Simulation summary

monoclinic Sr2HoMoO6 [P21/c]; r2SCAN+U; Mo a-axis RMS displacement at 298 K: 0.057 Å; Mo rms displacement from equilibrium along b, ⟨u_b²⟩^(1/2), at 298 K: 0.057 Å; 298 K rms displacement ⟨u_c²⟩^(1/2) of molybdenum atoms: 0.056 Å; O a-axis RMS displacement at 298 K: 0.091 Å; O rms displacement from equilibrium along b, ⟨u_b²⟩^(1/2), at 298 K: 0.093 Å; 298 K rms displacement ⟨u_c²⟩^(1/2) of oxygen atoms: 0.092 Å